{"compound": "Ni3S2(10-11) (R32)/Pr2O2S(01-11) (P-3m1) interface", "method": "r²SCAN+rVV10", "shortest distance across [Å]": 1.98, "interface dipole [eV]": 1.33}
{"compound": "P63/mmc Tc(10-11) on Pm-3m Sr3BiN(100)", "method": "r²SCAN+rVV10", "shortest distance across [Å]": 2.09, "interface dipole [eV]": 3.13}
{"compound": "VTc(100) (Pm-3m)/SnO2(110) (P42/mnm) interface", "method": "r²SCAN+rVV10", "shortest distance across [Å]": 1.83, "interface dipole [eV]": -1.83}
{"compound": "NbAs(001) (I41md)/Mo2N(001) (I41/amd) interface", "method": "r²SCAN+rVV10", "shortest distance across [Å]": 2.24}
{"compound": "Hf3Si2(100) (P4/mbm)/CaO(100) (Fm-3m) interface", "method": "r²SCAN+rVV10", "shortest distance across [Å]": 2.07, "interface dipole [eV]": 2.41}
{"compound": "BaSi2O5(100) (Pnma)/SiO2(110) (I-42d) interface", "method": "r²SCAN+rVV10", "shortest distance across [Å]": 1.65}
{"compound": "MgAu(100) (Pm-3m)/RuIn3(100) (P42/mnm) interface", "method": "r²SCAN+rVV10", "shortest distance across [Å]": 2.71, "interface dipole [eV]": 0.65}
{"compound": "TaO2(101) (P42/mnm)/Sb(0001) (R-3m) interface", "method": "r²SCAN+rVV10", "shortest distance across [Å]": 2.83}
{"compound": "CoSi2(110) (Fm-3m)/YFeO3(100) (Pnma) interface", "method": "r²SCAN+rVV10", "shortest distance across [Å]": 1.68, "interface dipole [eV]": 0.72}
{"compound": "NiSi(001) (Pnma)/Y2MoO6(110) (C2/c) interface", "method": "r²SCAN+rVV10", "shortest distance across [Å]": 1.64, "interface dipole [eV]": -1.08}
{"compound": "ScAl3(110) (Pm-3m)/CuAlSe2(101) (I-42d) interface", "method": "r²SCAN+rVV10", "shortest distance across [Å]": 2.37, "interface dipole [eV]": -1.05}
{"compound": "Ti2C(100) (Fd-3m)/BiOI(001) (P4/nmm) interface", "method": "r²SCAN+rVV10", "shortest distance across [Å]": 2.95, "interface dipole [eV]": -0.498}
{"compound": "Pm-3m LaZn(100) on F-43m GaAs(100)", "method": "r²SCAN+rVV10", "shortest distance across [Å]": 2.91, "interface dipole [eV]": -2.06}
{"compound": "Fm-3m NbN(100) on P63mc BeO(10-10)", "method": "r²SCAN+rVV10", "shortest distance across [Å]": 1.83, "interface dipole [eV]": -0.362}
{"compound": "RhTe(10-10) (P63/mmc)/Sr3GeO(100) (Pnma) interface", "method": "r²SCAN+rVV10", "shortest distance across [Å]": 2.69, "interface dipole [eV]": 2.65}
{"compound": "P3221 SiO2(10-10) on P21/c TaON(100)", "method": "r²SCAN+rVV10", "shortest distance across [Å]": 1.64}
{"compound": "P42/mnm RuO2(100) on F-43m ZnS(110)", "method": "r²SCAN+rVV10", "shortest distance across [Å]": 1.97, "interface dipole [eV]": 0.18}
{"compound": "Fm-3m Pt(111) on I41md NbAs(001)", "method": "r²SCAN+rVV10", "shortest distance across [Å]": 2.58}
{"compound": "MoSi2(001) (I4/mmm)/Cs2ZrCl6(100) (Fm-3m) interface", "method": "r²SCAN+rVV10", "shortest distance across [Å]": 2.94, "interface dipole [eV]": 0.90}
{"compound": "HoHg(110) (Pm-3m)/IrF3(01-12) (R-3c) interface", "method": "r²SCAN+rVV10", "shortest distance across [Å]": 2.16, "interface dipole [eV]": -3.26}
{"compound": "I-4 ZnIn2Se4(100) on F-43m InP(100)", "method": "r²SCAN+rVV10", "shortest distance across [Å]": 2.29, "interface dipole [eV]": 0.987}
{"compound": "Fd-3m Ge(100) on R-3 Ba2BiSbO6(01-12)", "method": "r²SCAN+rVV10", "shortest distance across [Å]": 1.83}
{"compound": "MgCu2(111) (Fd-3m)/Ba3V2O8(0001) (R-3m) interface", "method": "r²SCAN+rVV10", "shortest distance across [Å]": 2.02, "interface dipole [eV]": 2.77}
{"compound": "TaN(11-20) (P-62m)/V(100) (Im-3m) interface", "method": "r²SCAN+rVV10", "shortest distance across [Å]": 2.02}
{"compound": "R-3m PtCoO2(0001) on Fd-3m MgIn2S4(100)", "method": "r²SCAN+rVV10", "shortest distance across [Å]": 2.24, "interface dipole [eV]": -0.65}
{"compound": "Na(110) (Im-3m)/NiAs(10-11) (P63/mmc) interface, fit 3", "method": "r²SCAN+rVV10", "shortest distance across [Å]": 2.79, "contact potential [eV]": -1.77}
{"compound": "Au(100) (Fm-3m)/NaMgAs(001) (P4/nmm) interface", "method": "r²SCAN+rVV10", "shortest distance across [Å]": 2.52, "interface dipole [eV]": 3.16}
{"compound": "CoSi(110) (P213)/BaMg2Bi2(0001) (P-3m1) interface", "method": "r²SCAN+rVV10", "shortest distance across [Å]": 2.53, "interface dipole [eV]": 1.54}
{"compound": "YIr2(100) (Fd-3m)/Ba4As2O(001) (I4/mmm) interface", "method": "r²SCAN+rVV10", "shortest distance across [Å]": 2.56, "interface dipole [eV]": 2.69}
{"compound": "Ti2GaC(0001) (P63/mmc)/AlGaAs2(112) (P-4m2) [zincblende (110)] interface", "method": "r²SCAN+rVV10", "shortest distance across [Å]": 2.52, "interface dipole [eV]": 0.39}
{"compound": "LuRh2(110) (Fd-3m)/In2O3(110) (Ia-3) interface", "method": "r²SCAN+rVV10", "shortest distance across [Å]": 2.07}
{"compound": "Cd(0001) (P63/mmc)/YPtSb(110) (F-43m) interface", "method": "r²SCAN+rVV10", "shortest distance across [Å]": 2.78, "interface dipole [eV]": 0.31}